Computed values

Q: What does r²SCAN+rVV10 shifted to the HSE06 gap give for rhombohedral C21H21ClSn [R3]?
A: The direct optical absorption onset E_onset at 1 μm⁻¹ is 4.50 eV, the theoretical blueshift of the absorption onset from the bandgap is 0.03 eV, the direct optical absorption onset E_onset at 10 μm⁻¹ is 4.53 eV, the direct absorption coefficient at 589 nm is 0.00 per μm and the maximum theoretical PV efficiency for a 0.5-micrometer-thick absorber (direct absorption only) is 0.0 %.

Q: What does r²SCAN shifted to the HSE06 gap give for monoclinic CaPr2B10O19 [C2] (remark: 4f levels left out)?
A: The direct optical absorption onset E_onset at 1 μm⁻¹ is 7.54 eV, the theoretical blueshift of the absorption onset from the bandgap is 0.01 eV, the direct optical absorption onset E_onset at 10 μm⁻¹ is 7.61 eV, the direct absorption coefficient at 589 nm is 0.00 per μm and the maximum theoretical PV efficiency for a 0.5-micrometer-thick absorber (direct absorption only) is 0.0 %.